Calculated properties

SevenNet-0 (machine-learned potential) run on CsH₃Zn₂S₂O₁₀ [C2/m] finished: cell volume V (Z = 2) = 490.8 Å³
DFT (PBEsol) run on Y₆Al₂N [Fm3̄m] finished: cell volume V = 855.0 Å³, number of atoms in the cell = 36